Simulation summary

Crystal; Space group; Functional; Result; observed
Li2CoFeO4; C2/c; r²SCAN+U shifted to the HSE06 gap; "refractive index (589 nm, 58° from c) 2.27; refractive index at 589 nm for light polarized along b 2.29; refractive index at 589 nm in a direction 14° from the a axis 2.58"; -
Ce2PuS6 (cerium plutonium sulfide); Immm; r²SCAN shifted to the HSE06 gap; "index of refraction for a-polarized light (589 nm) 4.76; refractive index at 589 nm for light polarized along b 4.45; index of refraction along c at a wavelength of 589 nm 4.51"; -
CdBeSe2 (cadmium beryllium selenide); Cm; r²SCAN shifted to the HSE06 gap; "refractive index n for 589 nm light polarised nearly normal to the b–c plane 2.57; refractive index at 589 nm for light polarized along b 2.57; refractive index (589 nm, 3° from c) 2.66"; -
Be(NH3)4Cl2; Pna2_1; r²SCAN+rVV10 shifted to the HSE06 gap; "index of refraction for a-polarized light (589 nm) 1.59; refractive index at 589 nm for light polarized along b 1.59; index of refraction along c at a wavelength of 589 nm 1.60"; -
C14H12Co3N2O12; P-1; r²SCAN+rVV10 shifted to the HSE06 gap; "refractive index at 589 nm in a direction 41° from the b axis 1.65; refractive index at 589 nm in a direction 35° from the a axis 1.86; refractive index (589 nm, 45° from c) 1.93"; -
RbTl2BrF2; P2_1/m; r²SCAN+rVV10 shifted to the HSE06 gap; "refractive index (589 nm, 16° from c) 1.99; refractive index at 589 nm for light polarized along b 2.02; refractive index at 589 nm in a direction 32° from the a axis 2.10"; -
Rb2Li2ThSe4 (rubidium lithium thorium selenide); C2/m; r²SCAN+rVV10 shifted to the HSE06 gap; "refractive index (589 nm, 6° from c) 2.24; refractive index n for 589 nm light polarised nearly normal to the b–c plane 2.33; refractive index at 589 nm for light polarized along b 2.36"; -
CsLiCdO2 (cesium lithium cadmium oxide); C2/m; r²SCAN shifted to the HSE06 gap; "refractive index (589 nm, 16° from c) 1.92; refractive index at 589 nm for light polarized along b 2.01; refractive index at 589 nm in a direction 27° from the a axis 2.02"; -
Ag2HgTcF8 (silver mercury technetium fluoride); P2/m; r²SCAN shifted to the HSE06 gap; "refractive index at 589 nm in a direction 41° from the a axis 1.68; refractive index at 589 nm for light polarized along b 1.74; refractive index (589 nm, 44° from c) 1.82"; -
OsBr6Cl2; P2_1/c; r²SCAN+rVV10 shifted to the HSE06 gap; "refractive index at 589 nm for light polarized along b 2.22; refractive index at 589 nm in a direction 21° from the a axis 2.37; refractive index (589 nm, 38° from c) 3.42"; -
MnCl2·2H2O; C2/m; r²SCAN+U+rVV10 shifted to the HSE06 gap; "refractive index at 589 nm for light polarized along b 1.65; refractive index at 589 nm in a direction 40° from the a axis 1.66; refractive index (589 nm, 47° from c) 1.74"; refractive index = 1.611 (at 589 nm, middle principal value, 293 K)
SrNiPuO6 (strontium nickel plutonium oxide); C2/c; r²SCAN+U shifted to the HSE06 gap; "refractive index (589 nm, 11° from c) 2.21; refractive index at 589 nm in a direction 13° from the a axis 2.54; refractive index at 589 nm for light polarized along b 2.59"; -
BaV13O18 (barium vanadium oxide); P1; r²SCAN+U shifted to the HSE06 gap; "refractive index at 589 nm in a direction 10° from the b axis 2.74; refractive index at 589 nm in a direction 52° from the a axis 2.25; refractive index (589 nm, 37° from c) 2.84"; -
NaAg2IrCl6 (sodium silver iridium chloride); R-3; r²SCAN shifted to the HSE06 gap; "RI at 589 nm (polarization ⊥ c) 2.03; index of refraction along c at a wavelength of 589 nm 1.93"; -
C7H12N12O4S; P-1; r²SCAN+rVV10 shifted to the HSE06 gap; "refractive index at 589 nm in a direction 38° from the b axis 1.52; refractive index at 589 nm in a direction 37° from the a axis 1.99; refractive index (589 nm, 22° from c) 2.04"; -
C6H3B3F9K3; P-1; r²SCAN+rVV10 shifted to the HSE06 gap; "refractive index (589 nm, 43° from c) 1.44; refractive index at 589 nm in a direction 40° from the b axis 1.62; refractive index at 589 nm in a direction 42° from the a axis 1.62"; -
C8H7ClO; P2_12_12_1; r²SCAN+rVV10 shifted to the HSE06 gap; "index of refraction for a-polarized light (589 nm) 1.64; refractive index at 589 nm for light polarized along b 1.78; index of refraction along c at a wavelength of 589 nm 2.01"; -
K2Dy2PaS6 (potassium dysprosium protactinium sulfide); C2/m; r²SCAN+rVV10 shifted to the HSE06 gap; "index of refraction at 589 nm for light polarized perpendicular to the ab-plane 2.08; index of refraction for a-polarized light (589 nm) 2.59; refractive index at 589 nm for light polarized along b 2.59"; -
Li2Tl3Br5 (lithium thallium bromide); Immm; r²SCAN+rVV10 shifted to the HSE06 gap; "index of refraction for a-polarized light (589 nm) 2.26; refractive index at 589 nm for light polarized along b 2.29; index of refraction along c at a wavelength of 589 nm 2.22"; -
Ti2(PO4)2(SO4); Cc; r²SCAN shifted to the HSE06 gap; "refractive index at 589 nm in a direction 60° from the a axis 1.84; refractive index at 589 nm for light polarized along b 1.87; refractive index (589 nm, 25° from c) 1.87"; -
SrNbSi2O7; C2; r²SCAN shifted to the HSE06 gap; "refractive index (589 nm, 46° from c) 1.86; refractive index at 589 nm for light polarized along b 1.88; refractive index at 589 nm in a direction 37° from the a axis 1.93"; -
CsHfPS5; P-1; r²SCAN+rVV10 shifted to the HSE06 gap; "refractive index at 589 nm in a direction 15° from the a axis 2.20; refractive index (589 nm, 23° from c) 2.34; n(589 nm, E nearly ⊥ ac) 2.40"; -
Ti2O3F; Pnnm; r²SCAN+U shifted to the HSE06 gap; "index of refraction for a-polarized light (589 nm) 2.95; refractive index at 589 nm for light polarized along b 3.70; index of refraction along c at a wavelength of 589 nm 3.05"; -
Ag4ZnF6 (silver zinc fluoride); P4/mnc; r²SCAN shifted to the HSE06 gap; "RI at 589 nm (polarization ⊥ c) 1.82; index of refraction along c at a wavelength of 589 nm 1.79"; -
Na2PbUSe4 (sodium lead uranium selenide); P2/m; r²SCAN+rVV10 shifted to the HSE06 gap; "refractive index n for 589 nm light polarised nearly normal to the b–c plane 2.52; refractive index (589 nm, 5° from c) 2.83; refractive index at 589 nm for light polarized along b 2.92"; -
Ba2MnSe3 (barium manganese selenide); Cmcm; r²SCAN+rVV10 shifted to the HSE06 gap; "index of refraction for a-polarized light (589 nm) 2.46; refractive index at 589 nm for light polarized along b 2.36; index of refraction along c at a wavelength of 589 nm 2.42"; -
Mn2RhO6 (manganese rhodium oxide); P-31m; r²SCAN+U+rVV10 shifted to the HSE06 gap; "RI at 589 nm (polarization ⊥ c) 2.96; index of refraction along c at a wavelength of 589 nm 2.48"; -
C14H19NO5S; P2_1; r²SCAN+rVV10 shifted to the HSE06 gap; "refractive index (589 nm, 27° from c) 1.59; refractive index at 589 nm for light polarized along b 1.68; refractive index at 589 nm in a direction 29° from the a axis 1.71"; -
LiAg2PO4; I-4; r²SCAN shifted to the HSE06 gap; "RI at 589 nm (polarization ⊥ c) 1.86; index of refraction along c at a wavelength of 589 nm 1.85"; -
EuAl2Si2O8; P-3; r²SCAN shifted to the HSE06 gap; "RI at 589 nm (polarization ⊥ c) 1.57; index of refraction along c at a wavelength of 589 nm 1.58"; -
CaSnTeO6; P-31c; r²SCAN shifted to the HSE06 gap; "RI at 589 nm (polarization ⊥ c) 1.86; index of refraction along c at a wavelength of 589 nm 1.79"; -
RbVF4·2H2O; C2/c; r²SCAN+U shifted to the HSE06 gap; "index of refraction at 589 nm for light polarized perpendicular to the ab-plane 1.45; refractive index at 589 nm for light polarized along b 1.47; index of refraction for a-polarized light (589 nm) 1.49"; -